DFT results

With PBE0-1/3, we obtain for SrHOI in C2/m (with the lattice vectors of SrHOBr) a calculated minimum direct band gap of 6.885 eV.
With r²SCAN+rVV10, we obtain for C14H24AuKN2O6S2 in P-1 a nearest-neighbour C–H distance of 1.10 angstrom, a nearest-neighbour C–N distance of 1.17 angstrom, a nearest-neighbour C–O distance of 1.42 angstrom, a nearest-neighbour C–S distance of 1.67 angstrom, a nearest-neighbour Au–S distance of 2.31 angstrom and a nearest-neighbour K–O distance of 2.78 angstrom.
Calculations on RbSnSe2S in P-1 (at 300 K) with r²SCAN+rVV10 yield a median group speed of heat-carrying modes in the direction of poorest heat conduction of 0.97 km s⁻¹ and a median heat-carrier lifetime in the least thermally conductive direction of 9.5 ps.
Calculations on Eu3TcO6 in R-3 with DFT-r2SCAN yield an avg. Bader charge (Eu) of 1.90 e, an avg. Bader charge (Tc) of 2.11 e and an avg. Bader charge (O) of -1.30 e.